Ce₃NdPm₂N₆ (C2/m) by r²SCAN => ρλ along the worst axis 39.1 ×10⁻¹⁶ Ω m²
YSc2Ni4Ge4 (Immm) by r²SCAN => ρλ along the worst axis 39.8 ×10⁻¹⁶ Ω m²
MgPdAl₃ (Pnma) by r²SCAN => ρλ along the worst axis 25.7 ×10⁻¹⁶ Ω m²
Sr₄Pd₃Pt (Pmm2) by r²SCAN => ρλ along the worst axis 124 ×10⁻¹⁶ Ω m²
Ba₂Rh₄SnSb₃ (P4̄m2) by r²SCAN => ρλ along the worst axis 39.2 ×10⁻¹⁶ Ω m²
YZr₂Al₂ (P4/mbm) by r²SCAN => ρλ along the worst axis 26.2 ×10⁻¹⁶ Ω m²
Ti2Pd6Au (C2/m) by r²SCAN => ρλ along the worst axis 21.4 ×10⁻¹⁶ Ω m²
La₃RhPdPtSn₃ (P6̄) by r²SCAN => ρλ along the worst axis 45.1 ×10⁻¹⁶ Ω m²
Na9Sn4 (P63/mmc) by r²SCAN => ρλ along the worst axis 117 ×10⁻¹⁶ Ω m²
Pd₂AgBi₂ (Immm) by r²SCAN => ρλ along the worst axis 19.0 ×10⁻¹⁶ Ω m²
YMnAl (Imma) by r²SCAN => ρλ along the worst axis 16.2 ×10⁻¹⁶ Ω m²
Am₂Pd₃AuSi₄ (P4̄m2) by r²SCAN => ρλ along the worst axis 20.7 ×10⁻¹⁶ Ω m²
CsNa₃Hg (P2₁/m) by r²SCAN => ρλ along the worst axis 67.2 ×10⁻¹⁶ Ω m²
Zr₅Ru₆Al (Immm) by r²SCAN => ρλ along the worst axis 27.7 ×10⁻¹⁶ Ω m²
Zr₃PtAl₃Si₂ (P6̄2m) by r²SCAN => ρλ along the worst axis 23.3 ×10⁻¹⁶ Ω m², transport spin polarization -5 %
Ca₂Ag₄Al₅ (Fmmm) by r²SCAN => ρλ along the worst axis 33.9 ×10⁻¹⁶ Ω m²
CaPd₂Zn₂ (I4/mmm) by r²SCAN => ρλ along the worst axis 21.4 ×10⁻¹⁶ Ω m²
ZrCuZn (P6₃/mmc) by r²SCAN => ρλ along the worst axis 24.3 ×10⁻¹⁶ Ω m²
PtV₄S₈ (P6₃/mmc) by r²SCAN => ρλ along the worst axis 40.4 ×10⁻¹⁶ Ω m²
TiPd₆Au₂ (Fmmm) by r²SCAN => ρλ along the worst axis 15.6 ×10⁻¹⁶ Ω m²
GaGe2Si (I-42d) by r²SCAN => ρλ along the worst axis 16.3 ×10⁻¹⁶ Ω m²
La2Ir2Sn (Immm) by r²SCAN => ρλ along the worst axis 23.5 ×10⁻¹⁶ Ω m²
VAlB (Cmcm) by r²SCAN => ρλ along the worst axis 53.2 ×10⁻¹⁶ Ω m², transport spin polarization -2 %
VRuP (P6̄2m) by r²SCAN => ρλ along the worst axis 34.3 ×10⁻¹⁶ Ω m²
NbNiZn2 (P4/mmm) by r²SCAN => ρλ along the worst axis 12.3 ×10⁻¹⁶ Ω m², transport spin polarization 12 %
orthorhombic perovskite lanthanum manganite by r2SCAN+U => ρλ along the worst axis 42.9 ×10⁻¹⁶ Ω m², transport spin polarization 100 %
FrAmS₂ (R3̄m) by r2SCAN+rVV10 => ρλ along the worst axis 362 ×10⁻¹⁶ Ω m², transport spin polarization 100 %
CaNi₂Al₉ (I4₁/amd) by r²SCAN => ρλ along the worst axis 26.4 ×10⁻¹⁶ Ω m²
Sc₂Ir₅Ge (Pbam) by r²SCAN => ρλ along the worst axis 46.1 ×10⁻¹⁶ Ω m²
YCuAl₂ (Cmcm) by r²SCAN => ρλ along the worst axis 17.3 ×10⁻¹⁶ Ω m²
SrMgAu₂Ge₂ (P3̄m1) by r²SCAN => ρλ along the worst axis 19.7 ×10⁻¹⁶ Ω m²
Ca₂Ag₄Zn₅ (Fmmm) by r²SCAN => ρλ along the worst axis 15.0 ×10⁻¹⁶ Ω m²